| crystal | symmetry | method | result |
|---|---|---|---|
| La6Bi2Te3Se | C2/m, no. 12 | r2SCAN+rVV10 | centroid of the occupied Bi 6p PDOS (E_F = 0) -2.40 eV; number of 5s electrons per tellurium atom in filled states 1.6; centroid of the occupied Te 5s PDOS (E_F = 0) -12.16 eV; number of 5p electrons per tellurium atom in filled states 4.4; centroid of the occupied Te 5p PDOS (E_F = 0) -3.91 eV; number of 4p electrons per selenium atom in filled states 4.5 |
| NaTl3Mn2Br9 | P-3m1 | r2SCAN+U+rVV10 | centroid of the occupied Br 4p PDOS (E_F = 0) -2.02 eV |
| Sn6Sb2AsTe3 | C2/m, no. 12 | r2SCAN+rVV10 | centroid of the occupied Te 5s PDOS (E_F = 0) -11.45 eV; number of 5p electrons per tellurium atom in filled states 4.2; centroid of the occupied Te 5p PDOS (E_F = 0) -3.04 eV |
| K3Ga2Sb2 | Immm, no. 71 | r2SCAN+rVV10 | centroid of the occupied Sb 5s PDOS (E_F = 0) -9.25 eV; number of 5p electrons per antimony atom in filled states 4.0; centroid of the occupied Sb 5p PDOS (E_F = 0) -2.23 eV |
| CrPuS3 | Pnma, no. 62 | r2SCAN | centroid of the occupied S 3p PDOS (E_F = 0) -3.54 eV |
| Y6SbP2S3 | C2/m, no. 12 | r2SCAN | centroid of the occupied P 3p PDOS (E_F = 0) -3.41 eV; number of 3p electrons per sulfur atom in filled states 4.7; centroid of the occupied S 3p PDOS (E_F = 0) -5.18 eV |
| La4Sb3As | Cmmm | r2SCAN+rVV10 | centroid of the occupied Sb 5p PDOS (E_F = 0) -1.60 eV; number of 4s electrons per arsenic atom in filled states 1.6; centroid of the occupied As 4s PDOS (E_F = 0) -9.77 eV; number of 4p electrons per arsenic atom in filled states 3.9; centroid of the occupied As 4p PDOS (E_F = 0) -1.77 eV |
| La5Bi4Se | Immm, no. 71 | r2SCAN+rVV10 | centroid of the occupied Bi 6p PDOS (E_F = 0) -2.18 eV; number of 4p electrons per selenium atom in filled states 4.6; centroid of the occupied Se 4p PDOS (E_F = 0) -4.09 eV |
| Ag5BiS6 | C2/m, no. 12 | r2SCAN | centroid of the occupied S 3p PDOS (E_F = 0) -3.19 eV |